crystal  symmetry  case  functional  result
F-43m CuI(100) on P-4m2 AlInAs2(001) [zincblende (100)], fit 4  -  -  r2SCAN+rVV10  minimum distance across the interface 2.31 Å
Ti₃MgEu₄O₁₂  P-1, no. 2  -  DFT-r2SCAN  plasma frequency 0.41 eV; vF,rms 0.23 ×10⁵ m/s; ρ0λ product 72.0 ×10⁻¹⁶ Ω m²; minimum unscreened plasma frequency 0.25 eV; maximum plasma energy ħω_p 0.54 eV; resistivity–mean free path product along the best axis 42.7 ×10⁻¹⁶ Ω m²
CaSO4  P6422  -  DFT-r2SCAN  largest electro-optic tensor element rij 0.14 pm/V; largest EO figure of merit n³r 0.50 pm/V; max. EO figure of merit n³r/εr (εr parallel to the field) 0.10 pm/V
AlZnV₂  P4/mmm, no. 123  -  DFT-r2SCAN  imaginary part of the dielectric constant due to interband transitions at 0.5 eV 23; imaginary part of the dielectric constant due to interband transitions at 0.75 eV 8.7; imaginary part of the dielectric constant due to interband transitions at 1 eV 15; imaginary part of the dielectric constant due to interband transitions at 1.25 eV 20; imaginary part of the dielectric constant due to interband transitions at 1.5 eV 20; imaginary part of the dielectric constant due to interband transitions at 2 eV 27
NiRh3Zn4  P4/mmm  -  DFT-r2SCAN  average volume per atom 12.9 Å³ per atom
La3YO6  Ia-3  Y 3d core level, reference: yttrium, in space group 194  DFT-r2SCAN  core-electron binding energy (CEBE) measured from the VB top 155.10 eV; core-level binding energy shift -0.70 eV; initial-state term of the binding energy shift ΔEB -3.02 eV; screening correction to the initial-state core-level shift 2.32 eV
RbMgSn  C2/m  -  DFT-r2SCAN  average Bader volume per Rb atom 34.9 Å^3; average Bader volume per Mg atom 9.3 Å^3; average Bader volume per Sn atom 63.7 Å^3
Ge₃Sn₂Pb₃  Fmm2, no. 42  -  DFT-r2SCAN  heat of formation 0.17 eV atom⁻¹